Task: estimate the r²SCAN+U result for K2CrReO6 (R3, No. 146).
Answer: unit cell volume (hexagonal axes, 30 atoms) 429.0 Å³

Q: What does PET-OMat-S (machine-learned potential) give for gurimite (Ba3V2O8)?
A: The unit-cell volume (hexagonal axes) is 651.6 Å³ and the number of formula units Z is 3.

Q: What does rVV10 give for Sn3S4Se2 (P-3m1)?
A: The unit cell volume (9 atoms) is 222.3 Å³.

Q: What does DFT (r2SCAN) give for MgTaCu2 (P4/mmm)?
A: The unit cell volume (Z = 1) is 59.48 Å³.